Computed values

crystal  symmetry  case  theory  electronic density of states near the Fermi level (within about 0.2 eV) [states/eV per atom]
AuAl  P213  on the lattice of PdAl  GGA-PBEsol  0.186